Task: estimate the r²SCAN+rVV10 result for Ca4Bi6O13 [Amm2, No. 38].
Answer: max ν_NQR(²⁰⁹Bi) 131.6 MHz